First-principles data

bcc Na | rVV10 | volume of the unit cell (2 atoms) 69.47 Å³ | volume per atom 34.74 Å³
tetragonal Hf5CuSb2 (No. 140) | r2SCAN | volume of the unit cell (Z = 4) 651.8 Å³
tetragonal CoNi8 (No. 139) | EAM (force field) | unit-cell volume 196.7 Å³ | number of atoms in the cell 18
Ca3Pd (Pnma) | r2SCAN | conventional cell volume 503.9 Å³ | number of atoms in the cell 16
MoWSe4 (P-6m2) | r2SCAN+D3(BJ) | conventional cell volume (6 atoms) 123.0 Å³ | volume per atom 20.49 Å³
Ge2Se3 (P21/c) | r2SCAN+rVV10 | unit cell volume (20 atoms) 519.2 Å³
Sc2ZrIn (P4/mmm) | r2SCAN | unit cell volume (Z = 1) 92.58 Å³ | volume per atom 23.15 Å³
orthorhombic Mn5P2Se2 (No. 49) | r2SCAN | unit-cell volume (18 atoms) 382.0 Å³
LaAu2Ge2 (P4/nmm) | r2SCAN | cell volume V 210.8 Å³ | number of formula units Z 2
Cs2RuI6 (Fm-3m) | PBEsol | unit cell volume 1393 Å³ | number of atoms in the cell 36
orthorhombic La3Cd4 (No. 71) | MACE-MPA-0 (machine-learned potential) | unit-cell volume (14 atoms) 408.8 Å³ | volume per atom 29.20 Å³
Re2AlGaSi2 (I-4m2) | HSE06 | volume of the conventional unit cell (48 atoms) 644.2 Å³
tetragonal CoCu (No. 123) | PBEsol | conventional cell volume (Z = 1) 21.81 Å³
trigonal MoMn3Ge2C2 (No. 156) | PBEsol | unit cell volume 90.04 Å³ | number of atoms in the cell 8
alpha-CoSn3 | r2SCAN | unit cell volume 675.8 Å³ | number of formula units Z 8
Ba3Eu3Ca2Mg4 (I4/mmm) | MACE-MPA-0 (machine-learned potential) (remark: not the ground state) | cell volume V 976.6 Å³ | number of atoms in the cell 24